- zinc-blende GaAs [F-43m], K on Ga's site: r²SCAN with HSE06 band edges (remark: further charges may be stable) transition level ε(0/-) measured from the VBM 0.54 eV, transition level ε(0/-) measured down from the CBM 0.81 eV, transition level ε(-/2-) measured from the VBM 0.78 eV, transition level ε(-/2-) measured down from the CBM 0.58 eV
- β-dicalcium silicate, Nd(Ca) defect, crystallographic site 4e, x/a = 0.02, y/b = 0.0, z/c = 0.3: hybrid DFT (HSE06) (remark: 4f levels left out) transition level ε(+/0) measured from the VBM 5.82 eV, transition level ε(+/0) measured down from the CBM 0.83 eV, transition level ε(0/-) measured from the VBM 6.23 eV, transition level ε(0/-) measured down from the CBM 0.41 eV
- BeGeN2 [#33], H(i) defect: DD-RSH-CAM transition level ε(+/-) measured from the VBM 3.83 eV, transition level ε(+/-) measured down from the CBM 1.84 eV
- InGa3N4 [Cm], Mg on Ga's site, site 2a at 0.75 0 0.09: hybrid DFT (HSE06) transition level ε(0/-) measured from the VBM 0.07 eV, transition level ε(0/-) measured down from the CBM 2.11 eV
- sulvanite Cu3VS4, Vac(S) defect: DD-RSH-CAM (remark: further charges may be stable) transition level ε(+/0) measured from the VBM 1.00 eV, transition level ε(+/0) measured down from the CBM 1.66 eV
- calcium fluoride [#225], La(Ca)–La(Ca) center: hybrid DFT (HSE06) (remark: the host may rearrange around La_Ca–La_Ca(-1); the host may rearrange around La_Ca–La_Ca(-2)) transition level ε(-/2-) measured from the VBM 9.40 eV, transition level ε(-/2-) measured down from the CBM 0.05 eV
- CdInSbTe [#160], O(Sb) defect: r²SCAN+rVV10 with HSE06 band edges transition level ε(+/0) measured from the VBM 0.75 eV, transition level ε(+/0) measured down from the CBM 0.06 eV, transition level ε(0/-) measured from the VBM 0.79 eV, transition level ε(0/-) measured down from the CBM 0.03 eV
- AgGa2AsSe2 [#119], Si(Ga) defect: hybrid DFT (HSE06) transition level ε(+/0) measured from the VBM 0.90 eV, transition level ε(+/0) measured down from the CBM 0.01 eV
- CaAl2Si2-type BaMg2As2, Se(As) defect: r²SCAN+rVV10 with HSE06 band edges transition level ε(+/0) measured from the VBM 1.64 eV, transition level ε(+/0) measured down from the CBM 0.03 eV
- sinoite (disilicon dinitride oxide), V(N) defect: PBE0 (remark: v_N can rearrange into a lower defect; at or just beyond a band edge in HSE06) transition level ε(2-/3-) measured from the VBM 7.13 eV, transition level ε(2-/3-) measured down from the CBM 0.23 eV
- strontium pyrovanadate [#12], Mo(V) defect: hybrid DFT (HSE06) transition level ε(+/0) measured from the VBM 3.84 eV, transition level ε(+/0) measured down from the CBM 1.05 eV
- Li6Ho(BO3)3 [#14], V(Li) defect, crystallographic site 4e, x/a = 0.43, y/b = 0.0, z/c = 0.32: r²SCAN with HSE06 band edges (remark: further charges may be stable; 4f levels left out) transition level ε(0/-) measured from the VBM 1.61 eV, transition level ε(0/-) measured down from the CBM 4.97 eV
- cubic boron nitride, C(N)–C(N) center: hybrid DFT (HSE06) transition level ε(+/0) measured from the VBM 0.09 eV, transition level ε(+/0) measured down from the CBM 5.70 eV, transition level ε(0/-) measured from the VBM 1.67 eV, transition level ε(0/-) measured down from the CBM 4.12 eV, transition level ε(-/2-) measured from the VBM 2.45 eV, transition level ε(-/2-) measured down from the CBM 3.34 eV
- Cd4TeSeS2 [#121], Li(Cd) defect: r²SCAN+rVV10 with HSE06 band edges transition level ε(0/-) measured from the VBM 0.09 eV, transition level ε(0/-) measured down from the CBM 1.50 eV
- BaSi6ON8 [#44], S(N) defect, multiplicity 4, Wyckoff letter c, fractional position 0.23, 0, 0.44: r²SCAN with HSE06 band edges transition level ε(+/-) measured from the VBM 4.46 eV, transition level ε(+/-) measured down from the CBM 1.16 eV
- K2ZrGe2O7 [#15], V(O) defect, crystallographic site 4e, x/a = 0, y/b = 0.14, z/c = 0.25: hybrid DFT (HSE06) transition level ε(2+/0) measured from the VBM 2.83 eV, transition level ε(2+/0) measured down from the CBM 3.11 eV
- PrHo3S6 [#11], V(S) defect, crystallographic site 2e, x/a = 0.48, y/b = 0.25, z/c = 0.11: r²SCAN with HSE06 band edges (remark: further charges may be stable; 4f levels left out) transition level ε(2+/+) measured from the VBM 1.63 eV, transition level ε(2+/+) measured down from the CBM 0.16 eV, transition level ε(+/0) measured from the VBM 1.75 eV, transition level ε(+/0) measured down from the CBM 0.04 eV
- AgCd2InS4 [#121], Mg(In) defect: r²SCAN+rVV10 with HSE06 band edges transition level ε(0/-) measured from the VBM 0.10 eV, transition level ε(0/-) measured down from the CBM 1.66 eV
- CdZnS2 [#115], V(S) defect: hybrid DFT (HSE06) (remark: further charges may be stable) transition level ε(2+/0) measured from the VBM 1.30 eV, transition level ε(2+/0) measured down from the CBM 1.24 eV
- K5AuP2 [P63/mmc], P vacancy: DD-RSH-CAM transition level ε(+/0) measured from the VBM 1.49 eV, transition level ε(+/0) measured down from the CBM 0.20 eV
- KErO2 [R-3m], Mg on Er's site: hybrid DFT (HSE06) (remark: further charges may be stable; 4f levels left out) transition level ε(+/-) measured from the VBM 0.80 eV, transition level ε(+/-) measured down from the CBM 4.83 eV
- GeSeS [P21/c], Sb on Ge's site: r²SCAN+rVV10 with HSE06 band edges transition level ε(+/0) measured from the VBM 1.13 eV, transition level ε(+/0) measured down from the CBM 1.48 eV, transition level ε(0/-) measured from the VBM 1.46 eV, transition level ε(0/-) measured down from the CBM 1.15 eV
- Ba3As2P4O16 [#15], V(O) defect, 8f lattice site located at 0.18, 0.16, 0.46: DD-RSH-CAM (remark: further charges may be stable) transition level ε(2+/+) measured from the VBM 4.21 eV, transition level ε(2+/+) measured down from the CBM 4.18 eV, transition level ε(+/0) measured from the VBM 4.64 eV, transition level ε(+/0) measured down from the CBM 3.75 eV
- Rb3Ac2BiS6 [#12], Ac(Rb) defect, Wyckoff site 4g, x = 0, y = 0.33, z = 0: hybrid DFT (HSE06) (remark: further charges may be stable) transition level ε(2+/0) measured from the VBM 2.72 eV, transition level ε(2+/0) measured down from the CBM 1.04 eV